We ran DFT-r2SCAN on Fe2 Ge1 La1 P1 (space group I4mm, tetragonal) and found that its TCW is -658 K. We ran revPBE on cubic double perovskite Ba2YTaO6 and found that its formation energy is -3.01 eV atom⁻¹. We ran DFT-PBEsol on the (10-10) face of Al3 Zn2 (space group P-3m1, trigonal) (9.7 Å film) and found that its E_vac − EF is 4.14 eV. We ran PET-MAD-S 1.6 (machine-learned potential) on Co1 Mo2 Rh1 (space group Pmmm, orthorhombic) (+1.2% uniaxial strain along [001]) and found that its lowest optical phonon frequency at Γ (imaginary shown as negative) is 114.9 cm^-1. When F6 Hg1 Mg1 Na2 (space group R3, rhombohedral) (+1% uniaxial strain along [1-100]) is calculated with evGW0@r2SCAN, the calculated smallest direct gap is 7.142 eV. We ran DFT-r2SCAN on C1 N2 O2 Pr2 (space group P-3m1, trigonal) (remark: without LO-TO splitting) and found that its highest Γ-point phonon frequency is 2101 cm^-1. When R-3c Zr3O(0001) on Pmc21 AlGaN2(100) [wurtzite (11-20)] is calculated with r2SCAN+rVV10 with HSE06 band edges (remark: this method failed a lab check: a barrier's change between two metals on one substrate), the electron injection barrier is 1.64 eV and the hole injection barrier is 2.75 eV. When As1 Ga7 Sb6 (space group R3m, rhombohedral) is calculated with DFT-PBEsol, the formation energy is -0.14 eV atom⁻¹. When the V_Mg defect in Mg2 S1 Se1 (space group P3m1, trigonal) (site 1a at 0 0 0, in the growth that favours it most) is calculated with r2SCAN with HSE06 band edges, the formation energy E_f of the defect with charge +2 for a Fermi level at the top of the valence band is 1.59 eV, the formation energy E_f of the defect with charge -1 for a Fermi level at the top of the valence band is 3.79 eV and the formation energy E_f of the defect with charge -2 for a Fermi level at the top of the valence band is 5.93 eV. When Sr2Mn4Si3Ge (space group Amm2) is calculated with DFT-r2SCAN, the calculated E_gap is 0.00 eV. When S2 Sb2 Te1 (space group R3m, rhombohedral) is calculated with r2SCAN+rVV10, the K/G is 1.77, the longitudinal speed of sound is 3.45 km s⁻¹, the vt is 1.96 km s⁻¹, the mean sound velocity vm is 2.18 km s⁻¹, the θD is 216 K and the κ_min is 0.46 W/m·K. We ran r2SCAN + SOC on B2 Mn5 Ti2 V1 (space group P4/mbm, tetragonal) and found that its magnetic polarization J (spin only) is 0.68 T. When Fe1 O7 P2 Zn1 (space group P-1, triclinic) is calculated with r2SCAN+U, the mean local plus induced spin moment per Fe atom is 4 Bohr magnetons. When Ge6 Pt11 (space group C222, orthorhombic) is calculated with DFT-r2SCAN, the bulk modulus B is 174 GPa. When Be5PdTe6 (space group P42/mmc) is calculated with DFT-r2SCAN, the cell volume per atom is 23.3 Å^3/atom. We ran DFT-PBEsol on the (100) face of Ag2 Au2 La1 (space group I4/mmm, tetragonal) (6.0 Å film) and found that its mean density of states in a window of roughly ±0.2 eV centred on EF is 0.532 states/eV per atom.